Computed values

| Crystal | Symmetry | System | Theory | Result |
|---|---|---|---|---|
| BaAlNbO5 | C2/c, monoclinic | hydrogen at an interstitial site (H_i) | r²SCAN with HSE06 band edges | (1+/0) CTL above the VBM 3.78 eV; (1+/0) CTL below the CBM 0.70 eV |
| alpha-quartz GeO2 | P3121 | Al on Ge's site next to a vacancy of O | PBE0 | (1+/0) CTL above the VBM 3.85 eV; (0/1-) CTL above the VBM 3.97 eV |